First-principles data

Within r2SCAN+rVV10, C30H30N8O6 (P-1, no. 2) is found to have an electron density-of-states effective mass of 6.6 m₀, a conduction-band effective DOS at 300 K of 4.2e+20 per cm³, an energy separation to the next conduction band of 0.14 eV, a m_h* of 37 m₀, a hole DOS effective mass of 12 m₀ and a N_V (300 K) of 1.1e+21 per cm³.
Within r2SCAN+rVV10, Cs3CeU2S6 (C2/m, no. 12) is found to have an electron density-of-states effective mass of 1.1 m₀, a conduction-band effective DOS at 300 K of 2.9e+19 per cm³, an energy separation to the next conduction band of the same spin of 0.27 eV, a m_h* of 4.7 m₀, a hole DOS effective mass of 9.6 m₀ and a N_V (300 K) of 7.5e+20 per cm³.
Within r2SCAN+rVV10, HgI2Cl (P1, no. 1) is found to have an electron density-of-states effective mass of 2.6 m₀, a conduction-band effective DOS at 300 K of 1.1e+20 per cm³, an energy separation to the next conduction band of 0.58 eV, a m_h* of 2.4 m₀, a hole DOS effective mass of 4.9 m₀ and a N_V (300 K) of 2.7e+20 per cm³.
Within DFT (r2SCAN), Ba10LaBi9O30 (P-1, no. 2) is found to have an electron density-of-states effective mass of 1.4 m₀, a conduction-band effective DOS at 300 K of 4e+19 per cm³, an energy separation to the next conduction band of 0.16 eV, a m_h* of 0.88 m₀, a hole DOS effective mass of 1.8 m₀ and a N_V (300 K) of 5.8e+19 per cm³.
Within r2SCAN+rVV10, NaAg2PSe4 (I-42m, no. 121) is found to have an electron density-of-states effective mass of 0.19 m₀, a conduction-band effective DOS at 300 K of 2e+18 per cm³, an energy separation to the next conduction band of 1.51 eV, a m_h* of 0.55 m₀, a hole DOS effective mass of 0.53 m₀ and a N_V (300 K) of 9.5e+18 per cm³.
ordered Ba0.8Sr0.2S (Immm, no. 71) was studied in r2SCAN+rVV10, where its electron density-of-states effective mass equals 0.99 m₀, its conduction-band effective DOS at 300 K equals 2.5e+19 per cm³, its energy separation to the next conduction band equals 0.02 eV, its m_h* equals 0.93 m₀, its hole DOS effective mass equals 2.6 m₀ and its N_V (300 K) equals 1.1e+20 per cm³.
Na2CaCeBr8 (P2/m, no. 10) was studied in r2SCAN+rVV10, where its electron density-of-states effective mass equals 33 m₀, its conduction-band effective DOS at 300 K equals 4.8e+21 per cm³, its energy separation to the next conduction band equals 0.12 eV, its m_h* equals 14 m₀, its hole DOS effective mass equals 10 m₀ and its N_V (300 K) equals 8e+20 per cm³.
Within DFT (r2SCAN), RaMoN3 (C2/m, no. 12) is found to have an electron density-of-states effective mass of 6.6 m₀, a conduction-band effective DOS at 300 K of 4.3e+20 per cm³, an energy separation to the next conduction band of 0.90 eV, a m_h* of 2.3 m₀, a hole DOS effective mass of 3.7 m₀ and a N_V (300 K) of 1.8e+20 per cm³.
Within r2SCAN+rVV10, Ba3NbAs3O (Pnma) is found to have an electron density-of-states effective mass of 2.5 m₀, a conduction-band effective DOS at 300 K of 9.8e+19 per cm³, an energy separation to the next conduction band of 0.00 eV, a m_h* of 0.91 m₀, a hole DOS effective mass of 1.4 m₀ and a N_V (300 K) of 4.3e+19 per cm³.
KCeSiS4 (P21/m) was studied in r2SCAN+rVV10, where its electron density-of-states effective mass equals 9.4 m₀, its conduction-band effective DOS at 300 K equals 7.2e+20 per cm³, its energy separation to the next conduction band of the same spin equals 0.00 eV, its opposite-spin CB edge relative to the overall CB minimum equals 0.77 eV, its m_h* equals 17 m₀ and its hole DOS effective mass equals 10 m₀.
Within DFT (r2SCAN), Na5NdW4O16 (I4_1/a, no. 88) is found to have an electron density-of-states effective mass of 5.7 m₀, a conduction-band effective DOS at 300 K of 3.4e+20 per cm³, an energy separation to the next conduction band of 0.00 eV, a m_h* of 13 m₀, a hole DOS effective mass of 14 m₀ and a N_V (300 K) of 1.3e+21 per cm³.
RhV3O9 (C2/c, no. 15) was studied in DFT (r2SCAN), where its electron density-of-states effective mass equals 1.3 m₀, its conduction-band effective DOS at 300 K equals 3.7e+19 per cm³, its energy separation to the next conduction band equals 0.36 eV, its m_h* equals 3.1 m₀, its hole DOS effective mass equals 6.1 m₀ and its N_V (300 K) equals 3.8e+20 per cm³.
RbHg2InS4 (I222) was studied in r2SCAN+rVV10, where its electron density-of-states effective mass equals 0.33 m₀, its conduction-band effective DOS at 300 K equals 4.7e+18 per cm³, its energy separation to the next conduction band equals 2.16 eV, its m_h* equals 2.1 m₀, its hole DOS effective mass equals 4.0 m₀ and its N_V (300 K) equals 2e+20 per cm³.
C15H13BrN2 (P-1, no. 2) was studied in r2SCAN+rVV10, where its electron density-of-states effective mass equals 4.4 m₀, its conduction-band effective DOS at 300 K equals 2.3e+20 per cm³, its energy separation to the next conduction band equals 0.02 eV, its m_h* equals 27 m₀, its hole DOS effective mass equals 14 m₀ and its N_V (300 K) equals 1.3e+21 per cm³.
Sr3Th3PuN8 (R-3m, no. 166) was studied in DFT (r2SCAN), where its electron density-of-states effective mass equals 6.3 m₀, its conduction-band effective DOS at 300 K equals 4e+20 per cm³, its energy separation to the next conduction band of the same spin equals 0.01 eV, its m_h* equals 3.3 m₀, its hole DOS effective mass equals 2.8 m₀ and its N_V (300 K) equals 1.2e+20 per cm³.
K2Zr(NH2)6 (R-3c, no. 167) was studied in DFT (r2SCAN), where its electron density-of-states effective mass equals 1.2 m₀, its conduction-band effective DOS at 300 K equals 3.2e+19 per cm³, its energy separation to the next conduction band equals 0.01 eV, its m_h* equals 2.1 m₀, its hole DOS effective mass equals 2.2 m₀ and its N_V (300 K) equals 8.1e+19 per cm³.
Within r2SCAN+rVV10, Ba2NdPaAs4 (P2/m, no. 10) is found to have an electron density-of-states effective mass of 0.49 m₀, a conduction-band effective DOS at 300 K of 8.6e+18 per cm³, an energy separation to the next conduction band of 0.06 eV, a m_h* of 0.35 m₀, a hole DOS effective mass of 0.39 m₀ and a N_V (300 K) of 6.1e+18 per cm³.
Ag2TiF8 (P-3m1, no. 164) was studied in DFT (r2SCAN), where its electron density-of-states effective mass equals 4.1 m₀, its conduction-band effective DOS at 300 K equals 2.1e+20 per cm³, its energy separation to the next conduction band of the same spin equals 0.00 eV, its m_h* equals 0.61 m₀, its hole DOS effective mass equals 6.1 m₀ and its N_V (300 K) equals 3.8e+20 per cm³.
Within r2SCAN+U, RbFeAs2O7 (P-1) is found to have an electron density-of-states effective mass of 19 m₀, a conduction-band effective DOS at 300 K of 2.1e+21 per cm³, an energy separation to the next conduction band of the same spin of 0.04 eV, a m_h* of 10 m₀, a hole DOS effective mass of 12 m₀ and a N_V (300 K) of 1e+21 per cm³.
TeAt3 (C2/m, no. 12) was studied in r2SCAN+rVV10, where its electron density-of-states effective mass equals 0.90 m₀, its conduction-band effective DOS at 300 K equals 2.1e+19 per cm³, its energy separation to the next conduction band equals 0.24 eV, its m_h* equals 0.65 m₀, its hole DOS effective mass equals 0.96 m₀ and its N_V (300 K) equals 2.4e+19 per cm³.
ordered BeSe0.5S0.5 (P-4m2, no. 115) was studied in DFT (r2SCAN), where its electron density-of-states effective mass equals 0.35 m₀, its conduction-band effective DOS at 300 K equals 5.2e+18 per cm³, its energy separation to the next conduction band equals 0.53 eV, its m_h* equals 0.56 m₀, its hole DOS effective mass equals 1.4 m₀ and its N_V (300 K) equals 4.1e+19 per cm³.
FrRbSO4 (P3m1, no. 156) was studied in DFT (r2SCAN), where its electron density-of-states effective mass equals 0.43 m₀, its conduction-band effective DOS at 300 K equals 7e+18 per cm³, its energy separation to the next conduction band equals 1.54 eV, its m_h* equals 7.7 m₀, its hole DOS effective mass equals 9.1 m₀ and its N_V (300 K) equals 6.9e+20 per cm³.
Rb4Ge(P2S6)2 (C2/c, no. 15) was studied in r2SCAN+rVV10, where its electron density-of-states effective mass equals 3.0 m₀, its conduction-band effective DOS at 300 K equals 1.3e+20 per cm³, its energy separation to the next conduction band equals 0.00 eV, its m_h* equals 4.4 m₀, its hole DOS effective mass equals 5.6 m₀ and its N_V (300 K) equals 3.3e+20 per cm³.
Within r2SCAN+rVV10, Cs2CaThS4 (P2/m, no. 10) is found to have an electron density-of-states effective mass of 0.74 m₀, a conduction-band effective DOS at 300 K of 1.6e+19 per cm³, an energy separation to the next conduction band of 1.05 eV, a m_h* of 1.2 m₀, a hole DOS effective mass of 1.2 m₀ and a N_V (300 K) of 3.2e+19 per cm³.